Computed values

| Crystal | Symmetry | Theory | Remark | Result |
|---|---|---|---|---|
| tetragonal Sn₂Ag₂Ba | I4/mmm, No. 139 | r2SCAN | - | conventional cell volume 270.4 Å³; number of atoms in the cell 10 |
| tetragonal Al₄Cu₄Mo₃V | I4mm, No. 107 | r2SCAN | - | cell volume V (Z = 2) 332.8 Å³ |
| rhombohedral TlAsF₆ | R-3m, No. 166 | LDA | - | volume of the conventional unit cell (hexagonal axes, Z = 3) 335.8 Å³ |
| Cs2Hf(O2)F4 | C2 | r²SCAN+rVV10 | - | cell volume (18 atoms) 353.5 Å³ |
| cubic CuCo₄Ti | F-43m, No. 216 | r²SCAN-L | doubtful | cell volume V (Z = 4) 286.9 Å³; volume per atom 11.96 Å³ |
| hexagonal NbHfP | P-62m, No. 189 | r2SCAN | - | volume of the unit cell (Z = 3) 150.3 Å³ |
| tetragonal AuFe₂MoN | P4/mmm, No. 123 | PBEsol | - | unit-cell volume 60.90 Å³; number of atoms in the cell 5 |
| monoclinic Al₃Sc₂Y₃N₈ | Cm, No. 8 | LDA | - | volume of the conventional unit cell 379.0 Å³; number of atoms in the cell 32 |
| PbFCl-type BaFCl | - | PBEsol+D3 | - | conventional cell volume 134.8 Å³; number of atoms in the cell 6 |
| rhombohedral SnCu₂Sb | R-3m, No. 166 | MS-PBEl | - | unit cell volume (hexagonal axes, Z = 3) 230.2 Å³; volume per atom 19.19 Å³ |
| rock-salt LuS | - | PET-OMAD-S (machine-learned potential) | - | unit cell volume (8 atoms) 150.1 Å³ |
| monoclinic Ti₂Te₃ | C2/m, No. 12 | PBEsol | - | volume of the unit cell (Z = 4) 467.2 Å³ |